## AlPSb (31.25% Sb)/GaAs heterostructure on GaAs(001)
HSE06 + spin-orbit coupling results
barrier height for electrons going from AlP$_{0.6875}$Sb$_{0.3125}$ to GaAs: 0.0478 eV
barrier height for holes going from AlP$_{0.6875}$Sb$_{0.3125}$ to GaAs: -0.168 eV
calculated band gap E$_g$ of AlP$_{0.6875}$Sb$_{0.3125}$: 1.42 eV
calculated band gap E$_g$ of GaAs: 1.30 eV

## In$_{0.75}$Al$_{0.25}$As$_{0.375}$Sb$_{0.625}$/In$_{0.25}$Al$_{0.375}$Ga$_{0.375}$Sb heterostructure on In$_{0.25}$Al$_{0.75}$Sb(110)
HSE06 + spin-orbit coupling results
barrier height for electrons going from In$_{0.75}$Al$_{0.25}$As$_{0.375}$Sb$_{0.625}$ to In$_{0.25}$Al$_{0.375}$Ga$_{0.375}$Sb: 0.483 eV
barrier height for holes going from In$_{0.75}$Al$_{0.25}$As$_{0.375}$Sb$_{0.625}$ to In$_{0.25}$Al$_{0.375}$Ga$_{0.375}$Sb: -0.118 eV
calculated band gap E$_g$ of In$_{0.75}$Al$_{0.25}$As$_{0.375}$Sb$_{0.625}$: 0.455 eV
calculated band gap E$_g$ of In$_{0.25}$Al$_{0.375}$Ga$_{0.375}$Sb: 0.820 eV

## CdMgTe (87.5% Cd)/Hg$_{0.625}$Zn$_{0.125}$Mg$_{0.25}$Te heterostructure on CdTe(110)
HSE06 + spin-orbit coupling results
barrier height for electrons going from Cd$_{0.875}$Mg$_{0.125}$Te to Hg$_{0.625}$Zn$_{0.125}$Mg$_{0.25}$Te: -0.647 eV
barrier height for holes going from Cd$_{0.875}$Mg$_{0.125}$Te to Hg$_{0.625}$Zn$_{0.125}$Mg$_{0.25}$Te: -0.242 eV
calculated band gap E$_g$ of Cd$_{0.875}$Mg$_{0.125}$Te: 1.447 eV
calculated band gap E$_g$ of Hg$_{0.625}$Zn$_{0.125}$Mg$_{0.25}$Te: 0.558 eV

## Ge/AlGaAs (43.75% Al) heterostructure on Ge(110)
HSE06 + spin-orbit coupling results
remark: this method failed a lab check: barrier for electrons
barrier height for electrons going from Ge to Al$_{0.4375}$Ga$_{0.5625}$As: 0.330 eV

## NaTa$_{0.75}$Nb$_{0.25}$O$_3$/BiGa$_{0.5}$Sc$_{0.5}$O$_3$ heterostructure on NaTa$_{0.75}$Nb$_{0.25}$O$_3$(001)
a dielectric-dependent hybrid + spin-orbit coupling results
remark: this method failed a lab check: barrier for electrons
barrier height for electrons going from NaTa$_{0.75}$Nb$_{0.25}$O$_3$ to BiGa$_{0.5}$Sc$_{0.5}$O$_3$: 0.382 eV